DFT results

According to r2SCAN meta-GGA, the (31-2) surface of NiV4S8 (space group C2/m) (ending in S over S and V, from the bulk band edges) has a surface electron affinity of 5.36 eV. According to r2SCAN meta-GGA, Al₂Au₄Ca₃ (space group C2/m) has a lightness (L*) of 81, a CIELAB a* of 1, a b* coordinate in CIELAB colour space of -1 and a C*ab of 1. According to r2SCAN+rVV10, GaLaCs₂Cl₆ (space group Fm-3m) has a barycentre of the filled part of the Ga 4s band referenced to the valence band edge Ev of -2.63 eV, a n(Ga 4p) per atom summed over filled states of 0.9, a n(Cl 3p) per atom summed over filled states of 5.5 and a barycentre of the filled part of the Cl 3p band referenced to the valence band edge Ev of -2.97 eV. At the Boltzmann equation in PET-MAD, on a structure that the potential relaxed and DFT didn't level, HfCuAl (space group F-43m) (temperature: 300) shows a fractional contribution of the wave-like channel to κph at T = 300 K from the BTE using a machine-learning potential (MLP) of 0.30 %, a relative weight of the four-phonon channel in the scattering of phonons that carry heat, from MLIP-based Boltzmann transport at 300 K of 35.6 %, a phonon mean free path at 50% cumulative lattice thermal conductivity at 300 K (BTE, machine-learning potential) of 133.0 nm, a κph(300 K) along a from Boltzmann transport with a machine-learned force field of 16.61 W/m·K, a lattice contribution to the thermal conductivity along b at 300 K (Boltzmann transport, ML interatomic potential) of 16.61 W/m·K and a c-axis κ_lat at 300 K from Boltzmann transport with a machine-learned force field of 16.61 W/m·K. According to HSE06+D3, W₂Al₃Bi₃S₁₃ (space group P312) has a ΔHf of -0.73 eV atom⁻¹. At the r2SCAN+U level, Mo₂BaO₄ (space group P2₁2₁2) shows a ΔHf of -2.29 eV atom⁻¹. According to r2SCAN meta-GGA, CuLaOTe (space group P4/nmm) has an atomic volume of 20.5 Å3/atom. According to HSE06 + spin-orbit coupling, conduction electrons in PtPbF₆ (space group R-3m) has a S at carrier concentration 1e+18 cm⁻³ and T = 900 K of -614 uV/K, a S at carrier concentration 1e+19 cm⁻³ and T = 900 K of -417 uV/K, a S at carrier concentration 1e+20 cm⁻³ and T = 900 K of -232 uV/K and a S at carrier concentration 1e+21 cm⁻³ and T = 900 K of -114 uV/K. According to r2SCAN+U, Co₃Sb₄O₆F₆ (space group R3) has a Δa/a (%) per 1% ΔV/V of 0.37 and a percent c-axis strain at 1% volumetric strain of 0.26. At the r2SCAN meta-GGA level, Ca₄SmO₁₀B₃ (space group Cm) shows an energy separation between the two highest valence bands of 0.16 eV. At the r2SCAN with the coupling to phonons level, Ga₂Ir₃Ac (space group P6/mmm) shows a r2SCAN Sommerfeld coefficient of 14.95 mJ/(mol K²). At the r2SCAN shifted to the HSE06 gap level, Li2PbHfF8 (space group I-4) shows an index of refraction at 589 nm for light polarized perpendicular to the c-axis of 1.62 and a real part of the refractive index for E ∥ c at 589 nm of 1.63.